Simulation summary

[rVV10] Sn2Ge2S3Se5 (space group Pm): unit cell volume = 291.2 Å³, number of formula units Z = 1